Task: estimate the r2SCAN result for Li2CeScSe4 (P2/m).
Answer: effective mass of electrons 0.70 mₑ

Q: What does r2SCAN give for TiSnO4 (Cm)?
A: The effective mass of electrons is 1.50 mₑ.

Q: What does r²SCAN+U+rVV10 give for VTl₂RbBr₆ (R3̄)?
A: The effective mass of electrons is 6.00 mₑ.

Task: estimate the rev-vdW-DF2 result for Na2AgAsSe4 (I-4) (remark: doubtful).
Answer: effective mass of electrons 0.24 mₑ

Q: What does r²SCAN+D3(BJ) give for C₈H₁₂S₄ (P1̄) (at 1.5 GPa) (remark: doubtful)?
A: The effective mass of electrons is 1.87 mₑ.

Q: What does r²SCAN+rVV10 give for C12H8Cl2N4Ni (Fdd2)?
A: The effective mass of electrons is 3.70 mₑ.

Task: estimate the rVV10 result for CdPb₂I₆ (P3̄1m).
Answer: effective mass of electrons 0.41 mₑ

Q: What does r²SCAN+rVV10 give for RbNaAg2Se2 (P-3m1)?
A: The effective mass of electrons is 0.10 mₑ.